When GaCl3 (C2/m) is calculated with PET-OMat (a learned potential that was trained on PBE), at its own relaxed structure and not DFT's, the conventional cell volume (Z = 4) is 577.0 Å³.
We ran r²SCAN on NaTbF4 (I4_1/amd) and found that its unit-cell volume (Z = 4) is 315.4 Å³.
When CaTiO3 (R-3) is calculated with r²SCAN, the unit cell volume (hexagonal axes, 30 atoms) is 363.0 Å³.
When SrCa3Zn (Cm) is calculated with GGA-PBEsol, the unit cell volume is 728.8 Å³, the number of formula units Z is 4 and the volume per atom is 36.44 Å³.
We ran GGA-PBE on CsCl-type YRh and found that its conventional cell volume (2 atoms) is 40.48 Å³.
When LuPt2Si2 (I4/mmm) is calculated with HSE, the unit-cell volume (10 atoms) is 167.7 Å³.
We ran r²SCAN on CuAl2PN4 (I-4) and found that its unit cell volume is 158.7 Å³ and its number of atoms in the cell is 16.
When simple cubic Sb is calculated with GGA-PBE, the volume of the unit cell is 30.03 Å³ and the number of atoms in the cell is 1.
We ran r²SCAN on NbVN2 (Fdd2) and found that its cell volume V (64 atoms) is 625.1 Å³.
When In2GaSb2As (P3m1) is calculated with PET-OMAD-S (machine-learned potential), the volume of the conventional unit cell is 182.3 Å³ and the number of atoms in the cell is 6.
We ran OFR2 on BaCu2Bi2 (P4/nmm) and found that its cell volume (Z = 2) is 247.4 Å³.
We ran HSE on PbMn13SeS13 (R3) and found that its conventional cell volume (hexagonal axes, 84 atoms) is 1551 Å³.
When ZrPtZn (Cmcm) is calculated with vdW-DF2, the cell volume is 227.3 Å³ and the number of formula units Z is 4.
When NaFeVTe3 (P2_1/m) is calculated with r²SCAN, the conventional cell volume is 310.6 Å³, the number of atoms in the cell is 12 and the volume per atom is 25.88 Å³.
When Si2GeO6 (C2) is calculated with rigid-ion Morse (force field), the unit-cell volume is 247.3 Å³ and the number of formula units Z is 2.
We ran r²SCAN on ordered ZnSe0.2Te0.8 (R3m) and found that its cell volume (hexagonal axes) is 821.5 Å³ and its number of atoms in the cell is 30.
When HgMnF6 (C2/m) is calculated with rev-vdW-DF2, the volume of the unit cell is 206.9 Å³ and the number of formula units Z is 2.
When high-temperature cubic Ni3Sn is calculated with PET-OMat-S (machine-learned potential), the unit cell volume (16 atoms) is 207.7 Å³ and the volume per atom is 12.98 Å³.
We ran r²SCAN on CoGaGe (F-43m) and found that its volume of the unit cell is 174.3 Å³ and its number of formula units Z is 4.
We ran GGA-PBE on HfNiPb5 (P4/mmm) and found that its volume of the conventional unit cell is 182.8 Å³, its number of atoms in the cell is 7 and its volume per atom is 26.12 Å³.
When skutterudite LaRu4P12 is calculated with GGA-PBE, the cell volume V (34 atoms) is 533.1 Å³ and the volume per atom is 15.68 Å³.
When TiWPt2Si4 (P2/m) is calculated with PET-OMat-S (machine-learned potential), the unit cell volume (8 atoms) is 120.1 Å³.
We ran r2SCAN+D3(BJ) on N2S3Cl2 (P21) and found that its unit cell volume (Z = 2) is 296.3 Å³ and its volume per atom is 21.16 Å³.
We ran r2SCANh on HgCdTe2 (P-4m2) and found that its conventional cell volume is 140.3 Å³ and its number of formula units Z is 1.